First-principles data

AlPtTi (P63/mmc) by r2SCAN -> E_form -1.0 eV per atom
La10OSe14 (I41/acd) by r²SCANh -> E_form -2.5 eV per atom
B3Cd4O10Y (Cm) by vdW-DF2 -> E_form -2.3 eV per atom
AsCaNSr (Cmcm) by r2SCAN -> E_form -0.9 eV per atom
CuNi2Sn (P4/mmm) by RPA@r²SCAN -> E_form -0.2 eV per atom
TeSe (P63/mmc) by r2SCAN -> E_form 0.3 eV per atom
AmK6O6 (R-3) by r2SCAN -> E_form -1.8 eV per atom
Cl6LaNa2Tl (R3) by r²SCAN+rVV10 -> E_form -2.2 eV per atom
FeGaZn (C2/m) by r2SCAN -> E_form 0.1 eV per atom
ZnHfS3 (R-3c) by PBEsol -> E_form -1.1 eV per atom
C5MoSi2Ta2 (P3m1) by LDA (remark: doubtful: it includes the strain energy of another functional's geometry) -> E_form 0.2 eV per atom
Br8KTl2U (P2/m) by r²SCAN+rVV10 -> E_form -1.3 eV per atom
BiCaZr (I4/mmm) by r²SCAN+rVV10 -> E_form -0.7 eV per atom
MgO4Ti2 (I41/a) by r²SCAN+U -> E_form -3.1 eV per atom
AlFe2Ge (Fm-3m) by HSE06 (remark: doubtful: it includes the strain energy of another functional's geometry) -> E_form 0.3 eV per atom
Cu3Pt4W (I4/mmm) by LDA (remark: doubtful: it includes the strain energy of another functional's geometry) -> E_form -0.2 eV per atom